Simulation summary

Within r²SCAN, Mg2NiIn2 in I4_1/amd is found to have a bare conduction-electron plasma energy E_p of 6.78 eV, a lowest plasmon frequency of 11.71 eV, a localized surface plasmon resonance quality factor −ε_1/ε_2 at 633 nm of 0.63, a solar absorptance of an opaque sample of 25 %, a luminous transmittance T_lum for a 10 nm thin film of 22 % and a width of the hyperbolic region of 0.00 eV. Within r²SCAN, Ni2Sn2Sb in P21/m is found to have a bare conduction-electron plasma energy E_p of 4.56 eV, a smallest principal Drude plasma energy ħω_p of 3.78 eV, a lowest plasmon frequency of 15.81 eV, a localized surface plasmon resonance quality factor −ε_1/ε_2 at 633 nm of 0.34, a solar absorptance of an opaque sample of 35 % and a luminous transmittance T_lum for a 10 nm thin film of 19 %. CaPtGaAl2 in I4mm was studied in r²SCAN, where its bare conduction-electron plasma energy E_p equals 5.84 eV, its smallest principal Drude plasma energy ħω_p equals 5.72 eV, its lowest plasmon frequency equals 14.04 eV, its localized surface plasmon resonance quality factor −ε_1/ε_2 at 633 nm equals 0.48, its solar absorptance of an opaque sample equals 35 % and its luminous transmittance T_lum for a 10 nm thin film equals 26 %. YPtAl3 in Pnma was studied in r²SCAN, where its bare conduction-electron plasma energy E_p equals 3.55 eV, its smallest principal Drude plasma energy ħω_p equals 2.43 eV, its lowest plasmon frequency equals 15.69 eV, its solar absorptance of an opaque sample equals 45 %, its luminous transmittance T_lum for a 10 nm thin film equals 27 % and its width of the hyperbolic region equals 0.00 eV. Within r²SCAN, Mg5Pt2 in Ibam is found to have a bare conduction-electron plasma energy E_p of 6.02 eV, a smallest principal Drude plasma energy ħω_p of 5.42 eV, a lowest plasmon frequency of 11.72 eV, a localized surface plasmon resonance quality factor −ε_1/ε_2 at 633 nm of 1.2, a solar absorptance of an opaque sample of 26 % and a luminous transmittance T_lum for a 10 nm thin film of 34 %. BaNi2Ir in R3m was studied in r²SCAN, where its bare conduction-electron plasma energy E_p equals 2.48 eV, its smallest principal Drude plasma energy ħω_p equals 1.07 eV, its lowest plasmon frequency equals 8.83 eV, its localized surface plasmon resonance quality factor −ε_1/ε_2 at 633 nm equals 0.24 and its solar absorptance of an opaque sample equals 42 %. HfZr2InB in P4/mmm was studied in r²SCAN, where its bare conduction-electron plasma energy E_p equals 3.49 eV, its lowest plasmon frequency equals 0.71 eV, its optical transparency window width ΔE above the plasmon equals 0.03 eV, its solar absorptance of an opaque sample equals 52 %, its luminous transmittance T_lum for a 10 nm thin film equals 20 % and its width of the hyperbolic region equals 0.00 eV. Y2CuAg in P4/mmm was studied in r²SCAN, where its bare conduction-electron plasma energy E_p equals 5.12 eV, its lowest plasmon frequency equals 11.75 eV, its localized surface plasmon resonance quality factor −ε_1/ε_2 at 633 nm equals 0.53, its solar absorptance of an opaque sample equals 39 %, its luminous transmittance T_lum for a 10 nm thin film equals 51 % and its width of the hyperbolic region equals 0.00 eV. Within r²SCAN, Rh2TiGe in I4/mmm is found to have a bare conduction-electron plasma energy E_p of 3.02 eV, a smallest principal Drude plasma energy ħω_p of 1.99 eV, a lowest plasmon frequency of 14.29 eV, a solar absorptance of an opaque sample of 47 %, a luminous transmittance T_lum for a 10 nm thin film of 17 % and a width of the hyperbolic region of 0.00 eV. Ca2IrAu3Ga4 in P-4m2 was studied in r²SCAN, where its bare conduction-electron plasma energy E_p equals 4.67 eV, its smallest principal Drude plasma energy ħω_p equals 3.16 eV, its lowest plasmon frequency equals 12.35 eV, its localized surface plasmon resonance quality factor −ε_1/ε_2 at 633 nm equals 0.61, its solar absorptance of an opaque sample equals 34 % and its luminous transmittance T_lum for a 10 nm thin film equals 29 %. Within r²SCAN, HfTa4Ir5 in P4/mmm is found to have a bare conduction-electron plasma energy E_p of 6.92 eV, a smallest principal Drude plasma energy ħω_p of 6.60 eV, a solar absorptance of an opaque sample of 40 %, a luminous transmittance T_lum for a 10 nm thin film of 21 %, a width of the hyperbolic region of 0.00 eV and a mean imaginary part of the interband dielectric function from 800 to 2500 nm of 12. Er3Cu4Sn4 in C2/m was studied in r²SCAN, where its bare conduction-electron plasma energy E_p equals 3.18 eV, its smallest principal Drude plasma energy ħω_p equals 2.50 eV, its lowest plasmon frequency equals 14.40 eV, its solar absorptance of an opaque sample equals 49 %, its luminous transmittance T_lum for a 10 nm thin film equals 22 % and its width of the hyperbolic region equals 0.00 eV. MgRuRhSb in F-43m was studied in r²SCAN, where its bare conduction-electron plasma energy E_p equals 3.48 eV, its lowest plasmon frequency equals 17.90 eV, its solar absorptance of an opaque sample equals 49 %, its luminous transmittance T_lum for a 10 nm thin film equals 25 % and its mean imaginary part of the interband dielectric function from 800 to 2500 nm equals 24. Within r²SCAN, YPt7P2 in I4/mmm is found to have a bare conduction-electron plasma energy E_p of 4.19 eV, a lowest plasmon frequency of 16.96 eV, a solar absorptance of an opaque sample of 45 %, a luminous transmittance T_lum for a 10 nm thin film of 21 %, a width of the hyperbolic region of 0.00 eV and a mean imaginary part of the interband dielectric function from 800 to 2500 nm of 24. BaCuZn2 in R-3m was studied in r²SCAN, where its bare conduction-electron plasma energy E_p equals 5.17 eV, its smallest principal Drude plasma energy ħω_p equals 2.99 eV, its lowest plasmon frequency equals 9.49 eV, its localized surface plasmon resonance quality factor −ε_1/ε_2 at 633 nm equals 1.3, its solar absorptance of an opaque sample equals 35 % and its luminous transmittance T_lum for a 10 nm thin film equals 50 %. Within r²SCAN, BaYAu2Ge2 in P-3m1 is found to have a bare conduction-electron plasma energy E_p of 3.20 eV, a lowest plasmon frequency of 12.24 eV, a solar absorptance of an opaque sample of 51 %, a luminous transmittance T_lum for a 10 nm thin film of 31 %, a width of the hyperbolic region of 0.00 eV and a mean imaginary part of the interband dielectric function from 800 to 2500 nm of 20.